Simulation summary

EuNi(OH)2Cl2 (space group P3m1) by r²SCAN+U+rVV10 => mean atomic volume 14.7 Å^3/atom
Ca3Au2Bi2 (space group Cmmm), (041) surface by r²SCAN => work function φ 3.44 eV